rhombohedral Fe8 Sn1 Ti3 (R3m) by r²SCAN+SOC => spin magnetisation 1.09 T